DFT results

Na2Ge3P3 [P-1], Sn substituting for P (site 3 of 3), 1 in 18; GGA-PBEsol; calculated maximum gap around the Fermi energy 0.667 eV; calculated energy separation between the highest filled and lowest empty states 0.000 eV
AlB2As3 [#119]; HSE06; calculated maximum gap around the Fermi energy 1.262 eV; calculated energy separation between the highest filled and lowest empty states 1.262 eV